First-principles data

CaC2-III, (1 1 1)-oriented surface; r²SCAN+rVV10; specific surface energy 0.6 J/m²
NbAgO3 [C2/m], (1 1 1)-oriented surface; r²SCAN (remark: perhaps lowered by a distortion); specific surface energy 0.7 J/m²
MgTe2 [Pnnm], (001) surface; r²SCAN+rVV10 (remark: perhaps lowered by a distortion); specific surface energy 0.5 J/m²
BeNiW [Imma], (0 0 1)-oriented surface, no spin; r²SCAN; specific surface energy 3.2 J/m²
Mg2Ca7Sb2Te6 [P-3m1], (10-12)-oriented surface; r²SCAN+rVV10; specific surface energy 0.7 J/m²
Ni4Al [I4/m], (001) surface, 7.1 Å film; r²SCAN; specific surface energy 2.5 J/m²
NiWP [P-62m], (10-10)-oriented surface, outermost layer half a layer of NiWP, subsurface Ni; r²SCAN; specific surface energy 2.2 J/m²
InCdAsTe [R3m], (11-20)-oriented surface; r²SCAN+rVV10; specific surface energy 0.5 J/m²
Nb3Sc6C8 [P-31m], (2-1-12)-oriented surface; r²SCAN; specific surface energy 1.4 J/m²
Au3V [P4/nmm], (1 0 0)-oriented surface, 9.3 Å film; GGA-PBEsol; specific surface energy 1.4 J/m²
Al6CuRu3 [Amm2], (0 1 0)-oriented surface, 4.3 Å film; GGA-PBEsol; specific surface energy 1.9 J/m²